Simulation summary

| Crystal | Space group | Theory | Remark | Result |
|---|---|---|---|---|
| Rb2Cd3O4 | Cm | DFT-r2SCAN | - | magnetic moment 0.00 μB/formula unit |
| intermetallic CoIr$_2$ | P-3m1 | DFT-PBEsol | other calculations of this phase find no net moment | net magnetic moment 1.56 μB per formula unit |
| SrTlPOS$_3$ | Pnma | DFT-r2SCAN | - | M$_{tot}$ 0.00 μB per formula unit |
| Y2MgTe4 | Fd-3m | DFT-r2SCAN | - | magnetic moment per formula unit 0.00 μB |
| LuMnAsTe | P4/nmm | r2SCAN+rVV10 | - | net magnetic moment 0.00 μB per formula unit |
| Y3InN4 | P2/c | DFT-r2SCAN | - | total magnetic moment 0.00 μB/formula unit |
| gallium telluride Ga$_2$Te$_5$ | I4/m | DFT-r2SCAN | - | total magnetic moment per formula unit 0.00 μB |
| VSbO$_5$ | P2$_1$2$_1$2$_1$ | r2SCAN+U | - | net moment 0.00 μB/formula unit |